Q: What does r2SCAN give for PaH2Te in Pmmn?
A: The atomic volume is 15.6 Å^3/atom.

Q: What does HSE06 give for NiSnF8 in P-1?
A: The calculated minimum direct band gap is 2.78 eV and the calculated band gap with SOC is 2.77 eV.

Q: What does HSE06 give for a Br substitutional on Se in ScPSe3S in P-1 (site 2i at 0.41 0.26 0.37)?
A: The (+/0) charge transition level above the VBM is 1.35 eV, the donor ionization energy (+/0) is 0.66 eV, the acceptor ionization energy (0/-) is 1.41 eV and the (0/-) charge transition level below the CBM is 0.59 eV.

Task: estimate the r2SCAN result for Sr2Pt2Au in Immm.
Answer: Sr-site V_zz -5.36 ×10²¹ V/m², EFG asymmetry (Sr) 0.81, abs(C_Q) for Sr 39.5 MHz and highest Sr NQR frequency 6.22 MHz

Q: What does r2SCAN+rVV10 give for Sn5AsSe4 in I4/m?
A: The N_5s(E_F) of Sn in states/(eV·Sn atom) is 0.14, the N_5p(E_F) of Sn in states/(eV·Sn atom) is 0.15, the N_4s(E_F) of As in states/(eV·As atom) is 0.032, the N_4p(E_F) of As in states/(eV·As atom) is 0.49 and the N_4p(E_F) of Se in states/(eV·Se atom) is 0.21.

Q: What does r2SCAN+rVV10 give for melt-quenched amorphous 68B2O3-17Na2O-15P2O5 (mol%) (remark: a learned potential made the glass)?
A: The dens. is 2.21 g/cm3.

Q: What does r2SCAN give for CuZn(SO4)2 in P21/c (remark: without LO-TO splitting)?
A: The highest-frequency Γ mode without LO–TO splitting is 1202 cm⁻¹.

Task: estimate the r2SCAN result for In5GaSn in Imma.
Answer: ħω_p (intraband, unscreened) 6.44 eV, unscreened plasma energy (minimum over polarisation directions) 5.76 eV, lowest bulk plasmon energy 11.55 eV, −ε_1/ε_2 at 633 nm 2.3, percentage of solar radiation absorbed by an opaque slab 11 % and light transmittance τ_v of a 10 nm layer 14 %

Q: What does HSE06 give for Na2PO3 in C2/m?
A: The calculated energy band gap is 6.20 eV.

Q: What does r2SCAN+rVV10 give for CsAgScTe3 in P21/m?
A: The number of electrons in occupied 5s states per Te atom is 1.8, the tellurium 5s band centre (filled states only, Fermi level at zero) is -10.48 eV, the number of electrons in occupied 5p states per Te atom is 4.7 and the tellurium 5p band centre (filled states only, Fermi level at zero) is -1.78 eV.

Task: estimate the r2SCAN result for the Ge2SiO6 (100) surface in C2/c (half a plane of Ge2O2 termination above 2 O, from the bulk band edges).
Answer: E_vac − E_CBM 3.32 eV

Task: estimate the r2SCAN result for a neutral Si vacancy defect in Ca2IrSi in R3m (28-atom cell).
Answer: mean outward relaxation of the nearest neighbours around the defect 0.240 Å and maximum host-atom displacement 0.242 Å

Task: estimate the r2SCAN result for Al2CS in I-42d (at 600 K).
Answer: a-axis lattice thermal conductivity 27 W m-1 K-1, b-axis lattice thermal conductivity 27 W m-1 K-1 and phonon thermal conductivity parallel to c 30 W m-1 K-1

Task: estimate the r2SCAN+rVV10 result for ordered Rb0.4K0.6Br in C2/m.
Answer: ΔH_f -1.94 eV per atom

Task: estimate the r2SCAN result for Na2MgGeO4 in Pc (at 300 K).
Answer: phonon thermal conductivity 7.5 W m-1 K-1, k_L (no isotope scattering) 7.5 W m-1 K-1, phonon thermal conductivity for a grain size of 100 nm 4.8 W m-1 K-1, lattice heat diffusivity 3.1 mm²/s, volumetric heat capacity at constant volume 2.38 MJ/(m³ K) and mode-heat-capacity-weighted average anharmonic linewidth as a percentage of frequency 1.8

Q: What does r2SCAN give for MgIrCuIn in F-43m?
A: The L* value is 77, the redness (a*) is 3, the yellowness (b*) is 11 and the C*_ab is 12.

Task: estimate the PBEsol result for Ta2RhAuCo2Cd2 in P-4m2 (1 + 1 superlattice).
Answer: atomic volume 15.2 Å^3/atom

Q: What does r2SCAN+rVV10 give for Fm-3m LaMg3(111) on R-3c AlF3(0001) (remark: this method failed a lab check: work of separation)?
A: The W_sep is 1.48 J m-2.

Task: estimate the r2SCAN result for LiTl3Mo2O8 in P63mc.
Answer: E_above_hull 0.0 meV per atom, atomization energy per atom 4.83 eV per atom, mass per unit volume 6.33 g/cm3 and SOC-corrected formation energy -1.803 eV per atom

Task: estimate the r2SCAN result for Zr4Ir2Co in R-3m.
Answer: mass per unit volume 9.896 g/cm3, mean nearest-neighbour distance 2.790 Å, a 4.589 Å, cell parameter along the c axis 22.31 Å and first-shell ⟨d⟩ at the Zr site 2.945 Å

Task: estimate the r2SCAN+rVV10 result for a film of NiSi2(111) on Bi(0001).
Answer: W_sep 0.72 J m-2, shortest interatomic distance across the interface 2.77 Å and ΔΦ (film relative to the substrate) 0.72 eV

Q: What does r2SCAN give for Li2VO2(PO4) in Pna21 (at 300 K)?
A: The a-axis lattice thermal conductivity is 1.4 W m-1 K-1, the b-axis lattice thermal conductivity is 2.8 W m-1 K-1 and the phonon thermal conductivity parallel to c is 2.7 W m-1 K-1.

Task: estimate the r2SCAN result for ZrRhSi in P21/m.
Answer: reflectivity at 450 nm 51 %, reflectivity at 550 nm 52 %, reflectivity at 633 nm 52 % and reflectivity at 650 nm 52 %

Q: What does r2SCAN give for the InCl3 (111) surface in C2/m?
A: The surface energy σ is 0.15 J m-2.

Q: What does r2SCAN give for La2RhPtSi4 in Amm2?
A: The Rh-site V_zz is -4.63 ×10²¹ V/m² and the EFG asymmetry (Rh) is 0.03.

Task: estimate the r2SCAN result for alpha-CdCrO4.
Answer: ⟨V_Bader⟩(Cd) 14.2 Å3, ⟨V_Bader⟩(Cr) 7.3 Å3 and ⟨V_Bader⟩(O) 15.9 Å3

Task: estimate the r2SCAN+rVV10 result for the 119Sn Mössbauer effect in ScSnTe3 in P21/m.
Answer: tin isomer shift referenced to SnO2 or CaSnO3 2.72 mm/s, Sn Mössbauer ΔE_Q -0.32 mm/s, Sn-site V_zz 3.86 ×10²¹ V/m² and EFG asymmetry (Sn) 0.06

Q: What does Boltzmann equation in r2SCAN+rVV10 give for GeIr2Te3 in P21 (temperature: 300)?
A: The r2SCAN Boltzmann-equation mean phonon linewidth relative to frequency at room temperature is 0.23 % and the Wigner coherence term as a fraction of the total lattice thermal conductivity at room temperature (r2SCAN, Boltzmann transport) is 0.42 %.

Q: What does r2SCAN give for CrNi5 in P-62m?
A: The calculated energy band gap is 0.00 eV.

Task: estimate the MACE-MPA-0 (machine-learned potential) result for TiCo7 in Fm-3m.
Answer: longitudinal sound velocity v_l (polycrystalline) 5.872 km s⁻¹, polycrystalline transverse sound velocity 3.059 km s⁻¹ and θ_D from elastic constants 453.5 K

Task: estimate the r2SCAN result for Y5Ni2Ga in I4/mcm.
Answer: elastic constant C11 80.8 GPa, elastic constant C12 63.2 GPa, elastic constant C13 48.4 GPa, elastic constant C33 81.1 GPa, elastic constant C44 23.2 GPa and elastic constant C66 21.7 GPa

Task: estimate the r2SCAN+U result for SrCoF6 in R-3m.
Answer: largest atom-resolved magnetic moment 0.89 μB, saturation magnetisation μ_0M_s 0.00 T and ferromagnetic stabilization energy relative to the lowest competing magnetic order -1 meV per magnetic atom